Computed values

With r2SCAN, we obtain for Y2AuAl (space group P4/mmm) a nearest neighbours (Y–Al) of 3.13 Å and a nearest neighbours (Y–Au) of 3.13 Å.

Calculations on ZnReTi2 (space group No. 123) with r2SCAN yield a nearest neighbours (Ti–Re) of 2.67 Å and a nearest neighbours (Ti–Zn) of 2.74 Å.